According to HSE06, MgGaF5 (space group P-1) has a volume of the unit cell of 89.17 Å³ and a number of atoms in the cell of 7.

At the r²SCAN+SOC level, ZrHfZn (space group I4mm, No. 107) shows a volume of the unit cell of 119.6 Å³ and a number of atoms in the cell of 6.

At the SevenNet-0+D3(BJ) (machine-learned potential) level, Rb2HOCl (space group P21/m, No. 11) shows a volume of the unit cell of 241.4 Å³ and a number of atoms in the cell of 10.

At the HSE06 level, BaAg2O2 (space group I41/amd, No. 141) shows a volume of the unit cell of 376.9 Å³ and a number of formula units Z of 4.